Computed values

Task: estimate the GFN1-xTB (tight binding) result for Ga4PN3 (P-43m).
Answer: volume of the conventional unit cell (8 atoms) 121.8 Å³